Computed values

- KPmO2 [R-3m]: r²SCAN unit cell volume (hexagonal axes, 12 atoms) 208.7 Å³
- yttrium scandium lanthanum oxide YScLa2O6 [No. 14]: MACE-MPA-0 (machine-learned potential) unit cell volume (20 atoms) 290.2 Å³
- Sb2Ga3As5 [No. 8]: MACE-MPA-0 (machine-learned potential) (remark: doubtful: the cells may differ in a second way, such as a distortion that only some of them made, so their differences needn't come from the stated change) unit cell volume (Z = 2) 533.6 Å³
- yttrium scandium indium nitride YScInN3 [No. 156]: GGA-PBE unit cell volume (Z = 1) 78.51 Å³, volume per atom 13.08 Å³